- Sn4AgPt3Ca2 (space group P-4m2): r²SCAN ΔE_hull 67 meV per atom, energy of cohesion 4.39 eV/atom, DOS at EF 0.40 per eV per atom, bare Sommerfeld coefficient 9.4 mJ/(mol K²), theoretical density 9.13 g/cm^3, heat of formation with spin-orbit effects included -0.661 eV/atom
- V2NaBr6 (space group C2/m): r2SCAN+U+rVV10 ΔE_hull 23 meV per atom, DOS at EF 0.40 per eV per atom, bare Sommerfeld coefficient 8.55 mJ/(mol K²), theoretical density 4.16 g/cm^3
- Sn2AuAgTe4 (space group P2/m): r2SCAN+rVV10 ΔE_hull 23 meV per atom, energy of cohesion 3.16 eV/atom, DOS at EF 0.32 per eV per atom, bare Sommerfeld coefficient 6.08 mJ/(mol K²), theoretical density 8.12 g/cm^3, heat of formation with spin-orbit effects included -0.159 eV/atom
- CuPdLa2Si2 (space group P-6m2): r²SCAN ΔE_hull 10 meV per atom, energy of cohesion 5.02 eV/atom, DOS at EF 0.30 per eV per atom, bare Sommerfeld coefficient 4.26 mJ/(mol K²), theoretical density 6.32 g/cm^3
- PdCo4Ta (space group F-43m): r²SCAN ΔE_hull 30 meV per atom, energy of cohesion 5.28 eV/atom, DOS at EF 1.08 per eV per atom, bare Sommerfeld coefficient 15.30 mJ/(mol K²), theoretical density 11.6 g/cm^3, heat of formation with spin-orbit effects included -0.123 eV/atom
- AuLaAsF (space group P4/nmm): r²SCAN ΔE_hull 45 meV per atom, energy of cohesion 4.85 eV/atom, DOS at EF 0.007 per eV per atom, bare Sommerfeld coefficient 0.064 mJ/(mol K²), theoretical density 9.40 g/cm^3, heat of formation with spin-orbit effects included -2.078 eV/atom
- Mg2Ir2Al (space group Immm): r²SCAN ΔE_hull 115 meV per atom, energy of cohesion 4.81 eV/atom, DOS at EF 0.34 per eV per atom, bare Sommerfeld coefficient 4.00 mJ/(mol K²), theoretical density 9.10 g/cm^3, heat of formation with spin-orbit effects included -0.546 eV/atom
- CoFe8Zr3 (space group R3m): r²SCAN ΔE_hull 80 meV per atom, energy of cohesion 5.04 eV/atom, DOS at EF 0.79 per eV per atom, bare Sommerfeld coefficient 22.3 mJ/(mol K²), theoretical density 7.63 g/cm^3
- Ca6Au5Ga (space group Immm): r²SCAN ΔE_hull 46 meV per atom, energy of cohesion 3.46 eV/atom, DOS at EF 0.57 per eV per atom, bare Sommerfeld coefficient 16.0 mJ/(mol K²), theoretical density 7.60 g/cm^3, heat of formation with spin-orbit effects included -0.758 eV/atom
- In2AuCo2Sc5 (space group P4/mbm): r²SCAN ΔE_hull 105 meV per atom, energy of cohesion 4.22 eV/atom, DOS at EF 0.54 per eV per atom, bare Sommerfeld coefficient 12.6 mJ/(mol K²), theoretical density 6.54 g/cm^3, heat of formation with spin-orbit effects included -0.451 eV/atom
- Bi2SnIn7 (space group P-1): r2SCAN+rVV10 ΔE_hull 40 meV per atom, energy of cohesion 2.68 eV/atom, DOS at EF 0.45 per eV per atom, bare Sommerfeld coefficient 10.6 mJ/(mol K²), theoretical density 8.04 g/cm^3, heat of formation with spin-orbit effects included 0.022 eV/atom
- Sn2Zn2Au3 (space group C2/m): r²SCAN ΔE_hull 61 meV per atom, energy of cohesion 2.93 eV/atom, DOS at EF 0.32 per eV per atom, bare Sommerfeld coefficient 5.25 mJ/(mol K²), theoretical density 11.16 g/cm^3, heat of formation with spin-orbit effects included -0.118 eV/atom